First-principles data

formula & symmetry & method & result \\
\hline
MnFe4Ga & P-1 & r2SCAN & conventional cell volume (12 atoms) 150.1 Å³ \\
Li2PdCu & Immm & r2SCAN & conventional cell volume 104.6 Å³; number of atoms in the cell 8; volume per atom 13.08 Å³ \\